Mg₂Hf₂As₃P [Pm] by DFT-HSE06 => cell volume 160.5 Å³, number of formula units Z 1, volume per atom 20.07 Å³
WMo₃N₄ [P3̄m1] by DFT-PBE => unit cell volume 80.67 Å³, number of atoms in the cell 8
SbTeSe [P1̄] by r2SCAN+D4 => unit cell volume (6 atoms) 185.3 Å³, volume per atom 30.89 Å³
ZnHgSn₂As₄ [I4̄] by DFT-r2SCAN => volume of the conventional unit cell 429.7 Å³, number of formula units Z 2
Li₂SiSeO₆ [R3] by DFT-HSE06 => unit cell volume (hexagonal axes, 30 atoms) 271.3 Å³
manganese ditelluride (MnTe₂) [Fd3̄m] by r2SCAN+rVV10 => unit cell volume (48 atoms) 1301 Å³, volume per atom 27.10 Å³
NiCuSnBi [P3m1] by rSCAN => volume of the conventional unit cell (Z = 1) 76.22 Å³
Fe₄GaGeTe₃ [P3̄m1] by DFT-r2SCAN => unit cell volume (Z = 2) 409.9 Å³
NaBeAlTe₃ [Cc] by r2SCAN+rVV10 => volume of the unit cell 707.8 Å³, number of formula units Z 4
Pb2Sn2STe3 [C2/m] by DFT-r2SCAN => cell volume V (16 atoms) 503.3 Å³
RuNiCu₄ [P4/mmm] by DFT-r2SCAN => conventional cell volume (Z = 1) 70.03 Å³
ScTiTaO6 [P-31c] by DFT-PBEsol => cell volume (18 atoms) 203.6 Å³